Q: What does r2SCAN+rVV10 give for CsAcTi2O6 (Pm-3m)?
A: The unit cell volume (40 atoms) is 511.2 Å³.

Q: What does DFT (LDA) give for rhombohedral KNbO3 (R3m)?
A: The unit cell volume (hexagonal axes, Z = 3) is 186.5 Å³.

Q: What does MACE-MPA-0 (machine-learned potential) give for NaSnAs (sodium tin arsenide) (R3m, No. 160)?
A: The conventional cell volume (hexagonal axes, Z = 3) is 246.1 Å³.

Task: estimate the DFT (r2SCAN) result for Sr2Mn2OSe2F2 (I4/mmm).
Answer: unit cell volume 323.3 Å³ and number of formula units Z 2

Q: What does PET-OMat-S (machine-learned potential) give for HfZrTi2O8 (hafnium zirconium titanium oxide) (I-4m2, No. 119)?
A: The unit-cell volume (24 atoms) is 299.0 Å³ and the volume per atom is 12.46 Å³.

Q: What does DFT (r2SCAN) give for CsIrF6 (cesium iridium fluoride) (R-3m, No. 166)?
A: The unit cell volume (hexagonal axes, 24 atoms) is 439.2 Å³ and the volume per atom is 18.30 Å³.

Task: estimate the DFT (r2SCAN) result for Hf3Si4Se (I-4m2, No. 119).
Answer: cell volume (Z = 4) 547.2 Å³ and volume per atom 17.10 Å³

Q: What does DFT (r2SCAN) give for U3Ru2Si4 (uranium ruthenium silicide) (P-62m, No. 189)?
A: The cell volume V (Z = 1) is 166.9 Å³.